Formula & Space group & Functional & Result \\
\hline
NbS (niobium monosulfide) & P-6m2 & r2SCAN & cell volume 31.21 Å³; number of formula units Z 1 \\
bcc iron & Im-3m & PBEsol & volume of the conventional unit cell (2 atoms) 21.59 Å³; volume per atom 10.80 Å³ \\
Zn$_{2}$TaN$_{3}$ & Cmc2$_{1}$ & r2SCAN+rVV10 & volume of the unit cell (Z = 4) 299.3 Å³ \\
FeCo$_{2}$NiPd & P-1 & EAM (force field) & cell volume V 120.4 Å³; number of atoms in the cell 10 \\
Ca$_{2}$BeN$_{2}$ & I4/mmm & r2SCAN & unit-cell volume (Z = 2) 144.5 Å³ \\
Hf2CoSi2 & C2/m & r2SCAN & unit cell volume 308.6 Å³; number of formula units Z 4; volume per atom 15.43 Å³ \\
Gd3BiO4I4 & Amm2 & r2SCAN+rVV10 & unit cell volume 580.1 Å³; number of formula units Z 2; volume per atom 24.17 Å³ \\
La2Sc2Sb3Te & R-3m & r2SCAN & cell volume V (hexagonal axes) 718.8 Å³; number of atoms in the cell 24 \\
Fe$_{2}$CoGe & P4/mmm & r2SCAN+rVV10 & volume of the unit cell (4 atoms) 48.33 Å³ \\
Sn$_{4}$GeSeTe$_{4}$ & R3m & PBE & volume of the unit cell (hexagonal axes, 30 atoms) 937.0 Å³ \\
HgBr$_{2}$ (mercuric bromide) & Pa-3 & r2SCAN+rVV10 & volume of the conventional unit cell (Z = 4) 331.7 Å³ \\
LiScC & F-43m & r2SCAN & volume of the unit cell 150.4 Å³; number of atoms in the cell 12 \\
Ta3Ni4Si4 & Immm & PBE & volume of the unit cell (Z = 2) 292.8 Å³ \\
Zr$_{2}$PtSi$_{2}$ & Immm & r2SCAN+SOC & cell volume V 168.9 Å³; number of formula units Z 2 \\
Mg$_{2}$CdZn$_{2}$Se$_{5}$ & Imm2 & HSEsol & unit cell volume (20 atoms) 496.0 Å³; volume per atom 24.80 Å³ \\
K$_{2}$CdGeCl$_{6}$ & R3 & MS-B86bl & volume of the unit cell (hexagonal axes, Z = 3) 876.4 Å³ \\